Within r²SCAN+U, Ti2O3 (titanium(III) oxide) (C2/c, monoclinic) is found to have a density ρ of 4.40 g/cc. Experiment gives Ti2O3 (corundum type, R-3c) a density of 4486 kg/m³. Ca2GaSi3 (calcium gallium silicide) (Fmmm, orthorhombic) was studied in DFT (r2SCAN), where its density ρ equals 3.12 g/cc. Within DFT (r2SCAN), LuBi3O6 (P1) is found to have a density ρ of 9.45 g/cc and a cohesive energy of 4.68 eV per atom. Pd5TlAs (palladium thallium arsenide) (P4/mmm, tetragonal) was studied in DFT (r2SCAN), where its density ρ equals 11.66 g/cc, its E_hull (compound itself excluded from the hull) equals -56 meV/atom, its cohesive energy equals 4.01 eV per atom and its total DOS at the Fermi energy equals 0.15 per eV per atom.